Computed values

Task: estimate the DFT-r2SCAN result for Pd3Cu5 (Cmmm).
Answer: cell volume (16 atoms) 205.7 Å³ and volume per atom 12.85 Å³

Q: What does PET-MAD-S 1.6 (machine-learned potential) give for Ag2 Cs1 Rb1 Te2 (P-3m1)?
A: The cell volume is 217.0 Å³ and the number of atoms in the cell is 6.

Task: estimate the DFT-HSE06 result for C2 N3 Zr5 (P-6m2).
Answer: cell volume 126.5 Å³, number of formula units Z 1 and volume per atom 12.65 Å³

Task: estimate the MACE-MPA-0 (machine-learned potential) result for Br2 Cd1 Cl1 Rb1 (P21/m).
Answer: cell volume (10 atoms) 346.3 Å³ and volume per atom 34.63 Å³

Q: What does DFT (LDA) give for Co1 Fe3 Ni1 Pt1 (P3m1)?
A: The cell volume is 67.50 Å³ and the number of atoms in the cell is 6.

Q: What does DFT-r2SCAN give for Cl9 Cs1 W3 (P-3)?
A: The cell volume (Z = 2) is 693.0 Å³.

Task: estimate the DFT-r2SCAN result for Ca1 Cd3 (Pm-3m).
Answer: cell volume (Z = 1) 98.19 Å³

Q: What does r2SCAN+rVV10 give for NaBa7Bi3Te3 (R3)?
A: The cell volume (hexagonal axes, 42 atoms) is 1711 Å³.

Q: What does DFT-PBE give for CuAu-ordered Ga2PAs (P-4m2)?
A: The cell volume is 89.32 Å³ and the number of formula units Z is 1.

Task: estimate the SevenNet-0+D3(BJ) (machine-learned potential) result for Sc2TaNbO8 (P-1).
Answer: cell volume 144.8 Å³ and number of formula units Z 1

Q: What does mBEEF give for C2 Hf1 Sb2 Sc3 (P3m1)?
A: The cell volume is 141.0 Å³ and the number of atoms in the cell is 8.

Task: estimate the DFT (LDA) result for CuAl2-type CuIn2.
Answer: cell volume 223.8 Å³ and number of atoms in the cell 12

Task: estimate the MACE-MPA-0 (machine-learned potential) result for C1 Si1 (R-3m).
Answer: cell volume (hexagonal axes, Z = 6) 132.1 Å³ and volume per atom 11.01 Å³

Task: estimate the PET-MAD-S 1.6 (machine-learned potential) result for N5 Nb4 (I4/m).
Answer: cell volume 202.0 Å³ and number of formula units Z 2

Q: What does DFT (LDA) give for Mg1 S1 Se1 Zn1 (P3m1)?
A: The cell volume is 86.92 Å³ and the number of atoms in the cell is 4.

Q: What does DFT (LDA) give for Ba2Pt (Pnma)?
A: The cell volume (Z = 4) is 481.0 Å³ and the volume per atom is 40.08 Å³.

Task: estimate the PET-MAD-S 1.6 (machine-learned potential) result for C1 Ge2 Si5 (P3m1).
Answer: cell volume 144.9 Å³, number of formula units Z 1 and volume per atom 18.11 Å³

Q: What does DFT-PBE give for La3 Sb3 Sr2 (P63/mcm)?
A: The cell volume is 545.6 Å³, the number of formula units Z is 2 and the volume per atom is 34.10 Å³.

Q: What does DFT-r2SCAN give for C3 La2 Mn2 (C2/m)?
A: The cell volume (Z = 2) is 211.7 Å³.

Q: What does PET-OMat-S (machine-learned potential) give for Ge5 Si6 Sn1 (P31m)?
A: The cell volume is 274.2 Å³, the number of formula units Z is 1 and the volume per atom is 22.85 Å³.

Q: What does DFT-PBEsol give for P1 Ru1 Ta1 (Pnma)?
A: The cell volume (12 atoms) is 165.4 Å³.

Q: What does r2SCAN+rVV10 give for CsPd2Sb2 (I4/mmm)?
A: The cell volume (10 atoms) is 293.1 Å³.

Task: estimate the r2SCAN+U result for Fe1 O6 Te1 Yb1 (P-31c).
Answer: cell volume (Z = 2) 219.1 Å³ and volume per atom 12.17 Å³

Task: estimate the DFT-PBEsol result for Bi2 La2 Ni1 Pt1 (P-4m2).
Answer: cell volume (6 atoms) 154.1 Å³ and volume per atom 25.69 Å³

Q: What does EAM (force field) give for Al2 Co3 Cu3 Ni2 (Pm)?
A: The cell volume (Z = 1) is 121.8 Å³ and the volume per atom is 12.18 Å³.

Q: What does DFT (LDA) give for L10 AgPd?
A: The cell volume is 30.07 Å³ and the number of formula units Z is 1.

Q: What does HISS give for O1 Se2 V1 Y1 (C2/m)?
A: The cell volume (20 atoms) is 359.5 Å³.

Q: What does DFT-HSE06 give for Ba2CaMgCd2N2As2 (Cm)?
A: The cell volume is 441.2 Å³ and the number of atoms in the cell is 20.

Q: What does r2SCAN+rVV10 give for C6H3Ag2ClO4S (P21/c)?
A: The cell volume is 817.4 Å³ and the number of formula units Z is 4.

Task: estimate the MACE-MPA-0 (machine-learned potential) result for Hf1 Mn1 Pd1 Ti1 (P4mm).
Answer: cell volume 62.78 Å³ and number of formula units Z 1

Task: estimate the HSE06+D3 result for C4H15B11Br6Si (P-1).
Answer: cell volume 1008 Å³ and number of atoms in the cell 74

Task: estimate the r2SCAN+rVV10 result for Al1 La1 O3 (Imma).
Answer: cell volume 216.5 Å³, number of atoms in the cell 20 and volume per atom 10.83 Å³